{"compound": "trigonal CaSb4Te7", "space_group": "P-3m1, no. 164", "method": "HSE06+D3", "unit cell volume (12 atoms) [Å³]": 367.0, "volume per atom [Å³]": 30.58}
{"compound": "wurtzite SiGe", "space_group": "P63mc, no. 186", "method": "GGA-PBE", "unit cell volume (4 atoms) [Å³]": 88.40}
{"compound": "Ag6NAs", "space_group": "P-6m2", "method": "GGA-PBEsol", "unit cell volume [Å³]": 131.8, "number of formula units Z": 1}
{"compound": "B19 IrW", "method": "r²SCAN", "unit cell volume (4 atoms) [Å³]": 59.48}
{"compound": "RbFe2Cl2F5", "space_group": "Cmcm", "method": "r2SCAN+rVV10", "unit cell volume (40 atoms) [Å³]": 713.2, "volume per atom [Å³]": 17.83}
{"compound": "SrLa2SnO6", "space_group": "R-3", "method": "GGA-PBEsol", "unit cell volume (hexagonal axes) [Å³]": 466.2, "number of formula units Z": 3}
{"compound": "cubic RuPbO3", "space_group": "Pm-3m, no. 221", "method": "MACE-MPA-0 (machine-learned potential)", "unit cell volume (Z = 1) [Å³]": 64.20}
{"compound": "rhombohedral Ga5In2P5Sb2", "space_group": "R3m, no. 160", "method": "SG4", "unit cell volume (hexagonal axes, 42 atoms) [Å³]": 998.2}
{"compound": "orthorhombic PdNi5Ti2", "space_group": "C222, no. 21", "method": "r²SCAN", "unit cell volume (16 atoms) [Å³]": 193.2}
{"compound": "kesterite-type HgCu2GeS4", "method": "r²SCAN", "unit cell volume [Å³]": 319.2, "number of formula units Z": 2}
{"compound": "tetragonal TiHfSr2O6", "space_group": "P4/m, no. 83", "method": "GGA-PBE", "unit cell volume (10 atoms) [Å³]": 131.2, "volume per atom [Å³]": 13.12}
{"compound": "trigonal Zn2IrNiGe", "space_group": "P3m1, no. 156", "method": "r²SCAN", "unit cell volume (5 atoms) [Å³]": 73.40, "volume per atom [Å³]": 14.68}
{"compound": "Al2GaAs3", "space_group": "R3", "method": "MACE-MPA-0 (machine-learned potential)", "unit cell volume (hexagonal axes) [Å³]": 849.6, "number of formula units Z": 6}
{"compound": "tetragonal V5CuLi4O15Cl", "space_group": "P4, no. 75", "method": "r2SCAN+U", "unit cell volume [Å³]": 365.8, "number of atoms in the cell": 26}
{"compound": "triclinic Ga2MnSeS3", "space_group": "P1, no. 1", "method": "r²SCAN", "unit cell volume (Z = 1) [Å³]": 158.8}
{"compound": "trigonal GaB2NAs2", "space_group": "P3m1, no. 156", "method": "r²SCAN", "unit cell volume [Å³]": 78.55, "number of atoms in the cell": 6}
{"compound": "VGe", "space_group": "P213", "method": "PET-MAD-S 1.6 (machine-learned potential)", "unit cell volume (8 atoms) [Å³]": 113.4}
{"compound": "hexagonal InV2N", "space_group": "P63/mmc, no. 194", "method": "MACE-MPA-0 (machine-learned potential)", "unit cell volume (8 atoms) [Å³]": 103.2}
{"compound": "tetragonal SnMoY", "space_group": "P4/nmm, no. 129", "method": "HSE06", "unit cell volume (Z = 2) [Å³]": 133.6, "volume per atom [Å³]": 22.27}
{"compound": "rhombohedral ZnCd6S7", "space_group": "R3m, no. 160", "method": "GGA-PBEsol", "unit cell volume (hexagonal axes, 42 atoms) [Å³]": 1003}
{"compound": "orthorhombic AuSr2", "space_group": "Pnnm, no. 58", "method": "GGA-PBEsol", "unit cell volume (6 atoms) [Å³]": 238.6, "volume per atom [Å³]": 39.76}
{"compound": "orthorhombic InZn3Zr2", "space_group": "Pmm2, no. 25", "method": "r²SCAN", "unit cell volume [Å³]": 109.7, "number of formula units Z": 1, "volume per atom [Å³]": 18.28}
{"compound": "monoclinic copper diphosphide (CuP2)", "space_group": "P21/c, no. 14", "method": "GGA-PBEsol", "unit cell volume (12 atoms) [Å³]": 187.1, "volume per atom [Å³]": 15.59}
{"compound": "hexagonal Sn3Ba", "space_group": "P63/mmc, no. 194", "method": "GGA-PBE", "unit cell volume [Å³]": 259.4, "number of formula units Z": 2}